Calculated properties

crystal  symmetry  method  calculated minimum direct band gap [eV]
monoclinic In3GaTe2Se2  C2  DFT-HSE06  0.719